Simulation summary

[DFT-HSE06] monoclinic Na₃LaOs₂Si₂O₁₂ (No. 4): volume of the unit cell = 505.2 Å³, number of formula units Z = 2
[CHGNet 0.3.0 (machine-learned potential)] cubic Cs₂NaBiF₆ (No. 225): volume of the unit cell (Z = 4) = 808.6 Å³, volume per atom = 20.22 Å³